First-principles data

We ran HSEsol on BVO$_{4}$ in I-4, No. 82 and found that its volume of the unit cell is 173.4 Å³ and its number of formula units Z is 2.
When K2MgC2O6 in R-3m is calculated with MACE-MPA-0 (machine-learned potential), the volume of the conventional unit cell (hexagonal axes, 33 atoms) is 425.1 Å³.
We ran MACE-MPA-0 (machine-learned potential) on SrSi in Pnma, No. 62 and found that its cell volume is 221.0 Å³ and its number of atoms in the cell is 8.
We ran r2SCAN on zinc-blende GaP in F-43m and found that its volume of the unit cell (Z = 4) is 164.5 Å³.
When Mg$_{2}$SnCdSe$_{4}$ in C2/m, No. 12 is calculated with PET-OMat-S+D3(BJ) (machine-learned potential), the volume of the conventional unit cell (Z = 2) is 358.7 Å³.
We ran PET-OMat-S (machine-learned potential) on Na$_{2}$CuClBr$_{2}$ in P3m1, No. 156 and found that its volume of the unit cell is 139.6 Å³ and its number of atoms in the cell is 6.
When Ni5Co4Pd in P4/m is calculated with PBEsol, the volume of the unit cell (10 atoms) is 109.7 Å³.
When Mn$_{2}$Ni$_{4}$HgGe in R-3m, No. 166 is calculated with LDA, the unit cell volume (hexagonal axes) is 287.6 Å³ and the number of formula units Z is 3.
We ran PBEsol+SOC on Au in Cmcm, No. 63 and found that its cell volume is 67.61 Å³ and its number of atoms in the cell is 4.
When Ga$_{4}$N$_{3}$P in R3m, No. 160 is calculated with GFN1-xTB (tight binding), the conventional cell volume (hexagonal axes, Z = 3) is 372.2 Å³.
When Zn$_{5}$S$_{2}$Se$_{2}$Te in Imm2, No. 44 is calculated with Stillinger-Weber (force field), the cell volume V is 456.7 Å³ and the number of formula units Z is 2.
When GaIF in P-1, No. 2 is calculated with r²SCAN+rVV10, the conventional cell volume is 166.3 Å³ and the number of atoms in the cell is 6.